First-principles data

According to r2SCAN+rVV10 shifted to the HSE06 gap, Rb2GdYSe4 [P-3m1] has a n(E ⊥ c) at 589 nm of 2.46 and a c-axis refractive index at 589 nm of 2.32.
According to r²SCAN, Na2CePrS4 [P2/m, No. 10] (remark: 4f levels left out) has a formation energy relative to the convex hull of 0.0 meV per atom, a calculated density of 3.79 g/cm3 and a M_tot (excl. Pr 4f) of 1 μB per formula unit.
According to r2SCAN+rVV10, CrTiTe4 [P2/m, No. 10] has a resistivity–mean free path product along the worst axis of 80.4 ×10⁻¹⁶ Ω m².
According to r2SCAN shifted to the HSE06 gap, GaGe4V20S40 [I-4, No. 82] has a calculated absorption onset relative to the band gap of 0.23 eV, a direct optical absorption onset E_onset at 10 μm⁻¹ of 1.22 eV, a direct optical absorption coefficient α at λ = 589 nm of 15 per μm and an ideal solar cell efficiency for a 0.5 μm thick absorber with direct absorption only of 23.6 %.
At the r²SCAN level, Na3SbCo2O6 [C2/m] (remark: doubtful: the run may have ended in a false, metastable or unconverged electronic or spin state) shows a formation enthalpy of -1.58 eV/atom.
At the HSE level, K4NdDy3Te8 [R-3m, No. 166] (remark: 4f levels left out) shows a calculated band gap including spin-orbit coupling of 1.58 eV.
At the HSE level, Ta on Hf's site in HfO2 [Pca21] (remark: some electrons of Ta_Hf(-5) may be the host's own; Ta_Hf(-5) may not be converged) shows a M_tot (q = -5) of 0 Bohr magnetons.
According to r2SCAN+rVV10 with HSE06 band edges, the rhombohedral ScCl3 (0001)/hexagonal ZnO (0001)B heterointerface, fit 2 has a valence band lineup (film measured from the substrate) of -3.17 eV and a conduction band lineup (film measured from the substrate) of -0.540 eV.